{"formula": "Fe₂CoGaC", "sg": "P2/m, no. 10", "case": "substitutional Zn on the Ga site, 1 out of 6", "xc": "r2SCAN", "cell parameter a [Å]": 3.786, "lattice constant b [Å]": 3.785, "lattice parameter c [Å]": 3.782, "mean distance between the dopant and its 12 nearest neighbours [Å]": 2.692, "relative change in volume per atom [%]": -0.045}
{"formula": "V₄AlC₃ MAX phase", "xc": "OFR2", "volumetric mass density [g/cm3]": 5.35, "Fermi-level density of states [per eV per atom]": 0.38, "experiment": "density 5.16 g/cm³ (theoretical density from lattice parameters)"}
{"formula": "Zn3InGaO6", "sg": "R3m", "case": "F on O's site, site 3a at 0 0 0.57, in the growth that favours it most", "xc": "r2SCAN with HSE06 band edges", "formation energy for EF in the middle of the band gap [eV]": -0.96}
{"formula": "AgCr(SeO3)2", "sg": "Pna21", "xc": "r2SCAN+U", "energy separation to the next valence band of the same spin [eV]": 0.06}
{"formula": "Mn₂₂NiC₆", "sg": "Fm-3m, no. 225", "xc": "r2SCAN", "mean atomic volume [Å³/atom]": 10.5}
{"formula": "Zn₃In₂VO₈F", "sg": "Cmc2₁, no. 36", "xc": "HSE06", "calculated E_gap [eV]": 3.54}
{"formula": "zinc-blende AlAs", "sg": "F-43m, no. 216", "case": "Te–vacancy defect pair (Te_As–v_As)", "xc": "HSE06", "remark": "Te_As–v_As can rearrange into a lower defect", "metastable E(+2/+1) - E_VBM [eV]": 1.00, "metastable E_CBM - E(+2/+1) [eV]": 1.09, "metastable E(+1/0) - E_VBM [eV]": 0.84, "metastable donor ionization energy (+1/0) [eV]": 1.25}
{"formula": "La₂RuPt₃Ga₄", "sg": "P-4m2, no. 115", "xc": "r2SCAN", "bulk modulus K [GPa]": 131}